Calculated properties

According to r2SCAN+SOC, n-type carriers in monoclinic Ba₄Te₂SeS [P2/m, #10] has a thermopower at 600 K for a doping level of 1e+18 cm⁻³ of -587 μV K⁻¹, a thermopower at 600 K for a doping level of 1e+19 cm⁻³ of -390 μV K⁻¹, a thermopower at 600 K for a doping level of 1e+20 cm⁻³ of -200 μV K⁻¹ and a thermopower at 600 K for a doping level of 1e+21 cm⁻³ of -64 μV K⁻¹.